Simulation summary

We ran r2SCAN+U on nickel platinum oxide (NiPtO₃) (C2/m) and found that its unit cell volume is 223.4 Å³ and its number of formula units Z is 4. We ran r²SCAN on potassium hexafluoroarsenate(V) (R3̄m) and found that its unit-cell volume (hexagonal axes) is 337.0 Å³ and its number of atoms in the cell is 24. When Cr3Si-type Nb₃Rh is calculated with GGA-PBEsol, the unit cell volume (8 atoms) is 133.3 Å³. We ran GGA-PBEsol on sodium tantalum niobium oxide (Na₂TaNbO₆) (R3) and found that its unit cell volume (hexagonal axes) is 356.5 Å³, its number of atoms in the cell is 30 and its volume per atom is 11.88 Å³. We ran r²SCAN on LiRuGa₂ intermetallic (Fm3̄m) and found that its unit-cell volume (Z = 4) is 216.2 Å³. When Au₃ZnSn₃ intermetallic (R3̄) is calculated with GGA-PBEsol, the volume of the conventional unit cell (hexagonal axes) is 936.1 Å³, the number of atoms in the cell is 42 and the volume per atom is 22.29 Å³. When BaPt₂In intermetallic (R3̄m) is calculated with MS1, the unit-cell volume (hexagonal axes) is 311.5 Å³ and the number of atoms in the cell is 12. We ran revTPSS on CsRbLiSb (P21/m) and found that its cell volume (8 atoms) is 333.8 Å³. We ran r²SCAN on lead tin sulfide (PbSnS₂) (R3̄m) and found that its cell volume (hexagonal axes, 12 atoms) is 307.5 Å³. When NaKHgTe2 (P-4m2) is calculated with GGA-PBEsol, the unit-cell volume is 182.1 Å³ and the number of atoms in the cell is 5. When SrIr₆In₆ intermetallic (Immm) is calculated with r²SCAN, the unit-cell volume (26 atoms) is 488.3 Å³. When L12 ZrRh3 (Pm-3m) is calculated with DFT-LDA, the unit cell volume (Z = 1) is 58.40 Å³ and the volume per atom is 14.60 Å³. When manganese tantalum selenide (MnTa₂Se₄) (C2/m) is calculated with GGA-PBEsol, the volume of the unit cell is 269.4 Å³ and the number of atoms in the cell is 14. We ran HSE on Mo₃Co₃Ru₂ intermetallic (Pmm2) (remark: doubtful) and found that its volume of the unit cell is 110.9 Å³ and its number of atoms in the cell is 8. We ran DFT-LDA on Pb₄SeSTe₂ (P4/mmm) and found that its cell volume is 240.9 Å³, its number of formula units Z is 1 and its volume per atom is 30.11 Å³. We ran MACE-MPA-0 (machine-learned potential) on TiTa intermetallic (R3̄m) and found that its volume of the conventional unit cell (hexagonal axes, Z = 3) is 106.7 Å³.